First-principles data

F as an interstitial at the interface of C49-TiSi2(010) on Si(001), 1.69×10¹⁴ per cm² by HSE06 (remark: another sort of site lies lower; this method puts another site lower; a lone dopant may differ; an idealized interface; the same calculation in r2SCAN failed its lab check) => Schottky barrier height for electrons, φ_Bn 0.60 eV, Schottky barrier height for holes 0.55 eV
a-Sr₀.₈Hf₀.₂O₁.₂ on top of GaN by r²SCAN with hybrid band edges (remark: a learned potential made the glass; this method failed a lab check: barrier for electrons) => conduction band offset (CBO, barrier for electrons) 1.537 eV
TaB₂(101̄2) [P6/mmm] on a PtGeSe(010) [Pca2₁] substrate by r²SCAN+rVV10 with HSE06 band edges (remark: this method failed a lab check: a barrier's change between two metals on one substrate) => Schottky barrier to the conduction band 0.13 eV, Schottky barrier to the valence band 0.76 eV
NiGa–GaN(101̄0) interface by r²SCAN with HSE06 band edges (remark: this method failed its lab check) => Schottky barrier to the conduction band 1.06 eV, Schottky barrier to the valence band 2.10 eV
Co₂B(110) [I4/mcm] on a MgO(100) [Fm3̄m] substrate by r²SCAN+rVV10 with HSE06 band edges (remark: this method failed a lab check: a barrier's change between two metals on one substrate) => Schottky barrier to the conduction band 3.19 eV, Schottky barrier to the valence band 3.50 eV
SmRh(110) [Pm3̄m] on a NiO(100) [Fm3̄m] substrate by r²SCAN+rVV10 with HSE06 band edges (remark: this method failed a lab check: a barrier's change between two metals on one substrate; 4f levels left out) => Schottky barrier to the conduction band 2.34 eV, Schottky barrier to the valence band 2.29 eV
MoC(101̄1) [P6̄m2] on an Ag₄SiO₄(101) [P4₂/n] substrate by r²SCAN+rVV10 with HSE06 band edges (remark: this method failed a lab check: a barrier's change between two metals on one substrate) => Schottky barrier to the conduction band 0.463 eV, Schottky barrier to the valence band 1.34 eV
a-Ta₀.₇Lu₀.₃O₂.₂ on top of GaN by r²SCAN with hybrid band edges (remark: a learned potential made the glass; this method failed a lab check: barrier for electrons) => conduction band offset (CBO, barrier for electrons) 1.293 eV
Nb2AlC on AlGaN2(000-1) by r²SCAN with HSE06 band edges (remark: this method failed its lab check) => Schottky barrier to the conduction band 1.43 eV, Schottky barrier to the valence band 2.75 eV
Y₃Si₅–BAs(001) interface by r²SCAN with HSE06 band edges (remark: this method failed a lab check: a barrier's change between two contacts on one III–V crystal; this method failed a lab check: a barrier's change between two nitrides or other such compounds on Si or Ge) => Schottky barrier to the conduction band 1.30 eV, Schottky barrier to the valence band 0.46 eV
Sn(110) [I4₁/amd] on a MoTe₂(0001) [P6₃/mmc] substrate by r²SCAN+rVV10 with HSE06 band edges (remark: this method failed a lab check: a barrier's change between two metals on one substrate) => Schottky barrier to the conduction band 0.65 eV, Schottky barrier to the valence band 0.56 eV
IrGe(001) [Pnma] on a CaMoO₄(001) [I4₁/a] substrate by r²SCAN+rVV10 with HSE06 band edges (remark: this method failed a lab check: a barrier's change between two metals on one substrate) => Schottky barrier to the conduction band 0.60 eV, Schottky barrier to the valence band 4.22 eV
Sb(0001)–ZrO₂(1̄11) (baddeleyite structure) interface by r²SCAN+rVV10 with HSE06 band edges => Schottky barrier to the conduction band 1.52 eV
Ti₂GaC(0001) [P6₃/mmc] on an InSe(0001) [P6₃/mmc] substrate by r²SCAN+rVV10 with HSE06 band edges (remark: this method failed a lab check: a barrier's change between two metals on one substrate) => Schottky barrier to the conduction band 0.52 eV, Schottky barrier to the valence band 0.60 eV
CoAl–AlN(0001) interface by r²SCAN with HSE06 band edges (remark: this method failed its lab check) => Schottky barrier to the conduction band 2.43 eV, Schottky barrier to the valence band 3.18 eV
a-Nb₀.₉Mg₀.₁O₂.₃₅ on top of GaN by r²SCAN with hybrid band edges (remark: a learned potential made the glass; this method failed a lab check: barrier for electrons) => conduction band offset (CBO, barrier for electrons) 1.099 eV
SrMg(111) [Pm3̄m] on a SrAu₂O₄(100) [I4₁/a] substrate by r²SCAN+rVV10 with HSE06 band edges (remark: this method failed a lab check: a barrier's change between two metals on one substrate) => Schottky barrier to the conduction band 0.277 eV, Schottky barrier to the valence band 2.85 eV
a-Nb₀.₆Ga₀.₄O₂.₁ on top of 4H-SiC by r²SCAN with hybrid band edges (remark: a learned potential made the glass; this method failed a lab check: barrier for electrons) => conduction band offset (CBO, barrier for electrons) -0.215 eV
ScSb(100) [Fm3̄m] on a 4H SiC(101̄0) substrate by r²SCAN+rVV10 with HSE06 band edges (remark: this method failed a lab check: a barrier's change between two metals on one substrate) => Schottky barrier to the conduction band 1.56 eV, Schottky barrier to the valence band 1.58 eV
ScGe₂(010) [Cmcm] on a NaCl(100) [Fm3̄m] substrate by r²SCAN+rVV10 with HSE06 band edges (remark: this method failed a lab check: a barrier's change between two metals on one substrate) => Schottky barrier to the conduction band 0.65 eV, Schottky barrier to the valence band 6.04 eV
Fm-3m Ag(110) on Cmce FeSi2(110), fit 3 by r²SCAN+rVV10 with HSE06 band edges (remark: this method failed a lab check: a barrier's change between two metals on one substrate) => Schottky barrier to the conduction band 1.18 eV, Schottky barrier to the valence band 0.445 eV
Ir(001)–CaWO₄(112) (scheelite structure) interface by r²SCAN+rVV10 with HSE06 band edges => Schottky barrier to the conduction band 1.96 eV
K–InAlAs₂(110) interface by r²SCAN with HSE06 band edges (remark: this method failed a lab check: a barrier's change between two contacts on one III–V crystal; this method failed a lab check: a barrier's change between two nitrides or other such compounds on Si or Ge) => Schottky barrier to the conduction band 0.24 eV, Schottky barrier to the valence band 1.12 eV
ScZn12 on AlN(000-1) by r²SCAN with HSE06 band edges (remark: this method failed its lab check) => Schottky barrier to the conduction band 3.08 eV, Schottky barrier to the valence band 2.53 eV
Zn(0001) [P6₃/mmc] on a Sn₂S₃(001) [Pnma] substrate by r²SCAN+rVV10 with HSE06 band edges (remark: this method failed a lab check: a barrier's change between two metals on one substrate) => Schottky barrier to the conduction band 0.30 eV, Schottky barrier to the valence band 0.92 eV
TaSi₂(0001) [P6₄22] on a PtS₂(0001) [P3̄m1] substrate by r²SCAN+rVV10 with HSE06 band edges (remark: this method failed a lab check: a barrier's change between two metals on one substrate) => Schottky barrier to the conduction band 0.664 eV, Schottky barrier to the valence band 0.536 eV
PtSb(101̄1) [P6₃/mmc] on a HfSe₃(001) [P2₁/m] substrate by r²SCAN+rVV10 with HSE06 band edges (remark: this method failed a lab check: a barrier's change between two metals on one substrate) => Schottky barrier to the conduction band 0.38 eV, Schottky barrier to the valence band 0.44 eV
YAs–SiGe(001) interface by r²SCAN with HSE06 band edges (remark: this method failed its lab check) => Schottky barrier to the conduction band 0.46 eV, Schottky barrier to the valence band 0.58 eV
W₅Si₃(110) [I4/mcm] on a ZrSe₂(0001) [P3̄m1] substrate by r²SCAN+rVV10 with HSE06 band edges (remark: this method failed a lab check: a barrier's change between two metals on one substrate) => Schottky barrier to the conduction band 0.15 eV, Schottky barrier to the valence band 0.69 eV
TiAl(101) [P4/mmm] on an OsSb₂(010) [Pnnm] substrate by r²SCAN+rVV10 with HSE06 band edges (remark: this method failed a lab check: a barrier's change between two metals on one substrate) => Schottky barrier to the conduction band -0.03 eV, Schottky barrier to the valence band 0.92 eV
Ru₅Si₃(100) [Pbam] on an Al₂O₃(0001) [R3̄c] substrate by r²SCAN+rVV10 with HSE06 band edges (remark: this method failed a lab check: a barrier's change between two metals on one substrate) => Schottky barrier to the conduction band 4.46 eV, Schottky barrier to the valence band 3.73 eV
Pt(111) [Fm3̄m] on a Ca₃VN₃(010) [Cmcm] substrate by r²SCAN+rVV10 with HSE06 band edges (remark: this method failed a lab check: a barrier's change between two metals on one substrate) => Schottky barrier to the conduction band 1.30 eV, Schottky barrier to the valence band 0.610 eV